We ran r2SCAN+rVV10 shifted to the HSE06 gap on Cs2LiScAt6 (Fm-3m) and found that its onset of direct absorption at 10 per μm is 3.19 eV, its direct absorption at 589 nm is 0.00 per μm and its efficiency of an ideal solar cell 0.5 μm thick by direct absorption is 5.5 %.

We ran r2SCAN shifted to the HSE06 gap+SOC on Cs2SrPbF6 (Fm-3m) and found that its onset of direct absorption at 10 per μm is 5.73 eV, its direct absorption at 589 nm is 0.00 per μm and its efficiency of an ideal solar cell 0.5 μm thick by direct absorption is 0.0 %.

When Rb2NaVCl6 (Fm-3m) is calculated with r2SCAN+U+rVV10 shifted to the HSE06 gap, the onset of direct absorption at 10 per μm is 4.46 eV, the direct absorption at 589 nm is 0.00 per μm and the efficiency of an ideal solar cell 0.5 μm thick by direct absorption is 1.3 %.

When NaLi3Nb4O12 (Im-3) is calculated with r2SCAN shifted to the HSE06 gap, the onset of direct absorption at 10 per μm is 4.01 eV, the direct absorption at 589 nm is 0.00 per μm and the efficiency of an ideal solar cell 0.5 μm thick by direct absorption is 0.1 %.

When K3BiSe3 (P213) is calculated with r2SCAN+rVV10 shifted to the HSE06 gap, the onset of direct absorption at 10 per μm is 2.97 eV, the direct absorption at 589 nm is 0.00 per μm and the efficiency of an ideal solar cell 0.5 μm thick by direct absorption is 6.0 %.

We ran r2SCAN shifted to the HSE06 gap on NaSrHfSbO6 (F-43m) and found that its onset of direct absorption at 10 per μm is 6.71 eV, its direct absorption at 589 nm is 0.00 per μm and its efficiency of an ideal solar cell 0.5 μm thick by direct absorption is 0.0 %.

We ran r2SCAN shifted to the HSE06 gap+SOC on Fr3GaF6 (Fm-3m) and found that its onset of direct absorption at 10 per μm is 8.46 eV, its direct absorption at 589 nm is 0.00 per μm and its efficiency of an ideal solar cell 0.5 μm thick by direct absorption is 0.0 %.

When Na6TiI8 (R-3m) is calculated with r2SCAN+U+rVV10 shifted to the HSE06 gap, the onset of direct absorption at 10 per μm is 5.16 eV, the direct absorption at 589 nm is 0.00 per μm and the efficiency of an ideal solar cell 0.5 μm thick by direct absorption is 0.6 %.

We ran r2SCAN+U shifted to the HSE06 gap on Ni6PdO8 (Fm-3m) and found that its onset of direct absorption at 10 per μm is 3.93 eV, its direct absorption at 589 nm is 0.00 per μm and its efficiency of an ideal solar cell 0.5 μm thick by direct absorption is 0.5 %.

When CsK2IrH6 (Fm-3m) is calculated with r2SCAN shifted to the HSE06 gap, the onset of direct absorption at 10 per μm is 5.16 eV, the direct absorption at 589 nm is 0.00 per μm and the efficiency of an ideal solar cell 0.5 μm thick by direct absorption is 0.0 %.

When Na4Ag3PbF12 (Im-3) is calculated with r2SCAN shifted to the HSE06 gap, the onset of direct absorption at 10 per μm is 4.87 eV, the direct absorption at 589 nm is 0.00 per μm and the efficiency of an ideal solar cell 0.5 μm thick by direct absorption is 0.3 %.

When MgSnF6 (Fm-3m) is calculated with r2SCAN shifted to the HSE06 gap, the onset of direct absorption at 10 per μm is 8.51 eV, the direct absorption at 589 nm is 0.00 per μm and the efficiency of an ideal solar cell 0.5 μm thick by direct absorption is 0.0 %.